According to r2SCAN+rVV10, Tl$_{2}$Se$_{3}$O$_{9}$ (P2$_{1}$/c, no. 14) has an effective mass of electrons in the layer plane of 1.5 m_0, a m*$_{DOS}$ (electrons) of 3.0 m_0, an electron effective density of states (Nc) at 300 K of 1.3e+20 per cm³, an energy difference between the first and second conduction bands of 0.00 eV, a hole effective mass of 18 m_0 and an in-plane m$_{h}$* of 18 m_0.

At the r2SCAN+rVV10 level, CeBr$_{3}$Cl (C2/m, no. 12) shows an effective mass of electrons in the layer plane of 44 m_0, a m*$_{DOS}$ (electrons) of 41 m_0, an electron effective density of states (Nc) at 300 K of 6.5e+21 per cm³, an energy difference between the first and second conduction bands of 0.00 eV, a hole effective mass of 2.6 m_0 and an in-plane m$_{h}$* of 2.2 m_0.

At the r2SCAN+rVV10 level, BSe (Fmm2, no. 42) shows an effective mass of electrons in the layer plane of 0.31 m_0, a m*$_{DOS}$ (electrons) of 1.4 m_0, an electron effective density of states (Nc) at 300 K of 4e+19 per cm³, an energy difference between the first and second conduction bands of 0.89 eV, a hole effective mass of 0.62 m_0 and an in-plane m$_{h}$* of 1.9 m_0.

At the r2SCAN+rVV10 level, ScSeI (Pmmn) shows an effective mass of electrons in the layer plane of 1.3 m_0, a m*$_{DOS}$ (electrons) of 3.2 m_0, an electron effective density of states (Nc) at 300 K of 1.5e+20 per cm³, an energy difference between the first and second conduction bands of 0.00 eV, a hole effective mass of 0.47 m_0 and an in-plane m$_{h}$* of 0.35 m_0.

At the r2SCAN+rVV10 level, ScMg$_{2}$Cl$_{6}$ (P-1, no. 2) shows an effective mass of electrons in the layer plane of 6.0 m_0, a m*$_{DOS}$ (electrons) of 7.8 m_0, an electron effective density of states (Nc) at 300 K of 5.5e+20 per cm³, an energy separation to the next conduction band of the same spin of 0.11 eV, a separation between the spin-up and spin-down conduction band minima of 0.11 eV and a hole effective mass of 9.6 m_0.

At the r2SCAN+rVV10 level, C$_{6}$H$_{6}$MnN$_{4}$S$_{2}$ (P2$_{1}$/c, no. 14) shows an effective mass of electrons in the layer plane of 18 m_0, a m*$_{DOS}$ (electrons) of 10 m_0, an electron effective density of states (Nc) at 300 K of 8e+20 per cm³, an energy separation to the next conduction band of the same spin of 0.00 eV, a hole effective mass of 43 m_0 and an in-plane m$_{h}$* of 30 m_0.

According to r2SCAN+rVV10, ScPaCl6 (C2/m, No. 12) has an effective mass of electrons in the layer plane of 0.57 m_0, a m*$_{DOS}$ (electrons) of 4.4 m_0, an electron effective density of states (Nc) at 300 K of 2.3e+20 per cm³, an energy separation to the next conduction band of the same spin of 0.06 eV, a hole effective mass of 1.2 m_0 and an in-plane m$_{h}$* of 0.81 m_0.

According to r2SCAN+rVV10, NaY(IO3)4 (Cc, No. 9) has an effective mass of electrons in the layer plane of 3.1 m_0, a m*$_{DOS}$ (electrons) of 3.5 m_0, an electron effective density of states (Nc) at 300 K of 1.6e+20 per cm³, an energy difference between the first and second conduction bands of 0.00 eV, a hole effective mass of 16 m_0 and an in-plane m$_{h}$* of 11 m_0.